Task: estimate the r2SCAN+rVV10 result for Sb$_2$S$_2$Te (space group R3m).
Answer: cell volume V (hexagonal axes, Z = 3) 403.1 Å³ and volume per atom 26.87 Å³

Q: What does SevenNet-l3i5 (machine-learned potential) give for Mn$_2$FeGa (space group P4/mmm)?
A: The cell volume V (Z = 1) is 51.23 Å³ and the volume per atom is 12.81 Å³.